Calculated properties

Sc4CuZnAl2 (space group R-3m)
functional: DFT-r2SCAN
Sc 3d PDOS at E_F (states/eV/Sc atom): 1.03
Cu 3d PDOS at E_F (states/eV/Cu atom): 0.23
Zn 3d PDOS at E_F (states/eV/Zn atom): 0.013
Al 3p PDOS at E_F (states/eV/Al atom): 0.13

Li2CN2 (space group I4/mmm), vanadium replacing Li
functional: DD-RSH-CAM
(2+/+) thermodynamic transition level above the valence band edge: 2.25 eV
(2+/+) thermodynamic transition level below the conduction band edge: 4.65 eV
(+/0) thermodynamic transition level above the valence band edge: 4.96 eV
(0/−) thermodynamic transition level above the valence band edge: 5.78 eV
(0/−) thermodynamic transition level below the conduction band edge: 1.12 eV

Sr2Cu15Zn2 (space group R-3m)
functional: DFT-r2SCAN
Sr 4d PDOS at E_F (states/eV/Sr atom): 0.43
Cu 3d PDOS at E_F (states/eV/Cu atom): 0.092
Zn 3d PDOS at E_F (states/eV/Zn atom): 0.006

YSiSe3 (space group P21/c)
functional: r²SCAN shifted to the HSE06 gap
long-wavelength limit of the optical refractive index n_∞: 2.68
high-frequency dielectric constant: 7.18
refractive index at a wavelength of 589 nm: 2.89
Δn(λ → ∞): 0.042
optical birefringence at 589 nm: 0.039
V_d: 9.7

Sr7Al4Si9 (space group Fmm2)
functional: DFT-r2SCAN
product of resistivity and electron mean free path along the least favourable axis: 105 ×10⁻¹⁶ Ω m²

TlHgInBr5Cl (space group P1)
functional: DFT-r2SCAN
D_calc: 5.095 g/cm³
mean nearest-neighbor separation: 2.665 Å
lattice parameter along the a axis: 6.815 Å
b-axis lattice constant: 7.103 Å
lattice parameter c: 7.272 Å
average bond length from Cl to its 2 closest atoms: 2.729 Å

La4MgIn12 (space group Im-3m)
functional: DFT-r2SCAN
lightness (L*): 86
a*: -1
CIE b*: 5
chroma C*: 5

BiSiAsO5 (space group P2_1)
functional: DFT-r2SCAN
bulk modulus B_0: 22 GPa

Rb4CePa3O12 (space group Im-3m)
functional: DFT-r2SCAN
mean Bader effective charge Q_B of Rb: 0.84 e
mean Bader effective charge Q_B of Ce: 2.38 e
mean Bader effective charge Q_B of Pa: 2.95 e
mean Bader effective charge Q_B of O: -1.22 e

R-3c AlF3(01-12) on Pca21 HfO2(100)
functional: r²SCAN+rVV10 with HSE06 band edges
valence band lineup (AlF3 measured from HfO2): -2.92 eV
conduction band lineup (AlF3 measured from HfO2): 1.79 eV

La4NiIn (space group C2/c)
functional: DFT-r2SCAN
indium 5s occupation number per atom: 1.2
centre of gravity of the occupied In 5s states with respect to the Fermi energy: -5.35 eV
indium 5p occupation number per atom: 2.1
centre of gravity of the occupied In 5p states with respect to the Fermi energy: -1.25 eV

Zn2CdHgTeSe3 (space group Cm)
functional: DFT-HSE06
D_calc: 6.108 g/cm³
mean nearest-neighbor separation: 2.554 Å
lattice parameter along the a axis: 8.469 Å
b-axis lattice constant: 8.530 Å
lattice parameter c: 7.410 Å
lattice angle β of the conventional cell: 124.8 deg

Sc2FeRuIn2 (space group Amm2), +3.6% strain along [100], no Poisson relaxation
functional: DFT-r2SCAN
frequency of the lowest Γ-point optical mode (negative values denote imaginary frequencies): 103.5 cm⁻¹

Y4Ga2Te (space group I-42d)
functional: DFT-r2SCAN
interband contribution to ε_2 at 3 eV: 11
interband contribution to ε_2 at 5 eV: 8.8

C24H30Cl2N2O6 (space group P-1)
functional: r²SCAN+rVV10
cell volume per atom: 9.3 Å³ per atom

Sr5Ag2N (space group Fmmm)
functional: r²SCAN+rVV10
reflectivity (450 nm): 35 %
reflectivity (550 nm): 30 %
reflectivity (633 nm): 41 %
reflectivity (650 nm): 43 %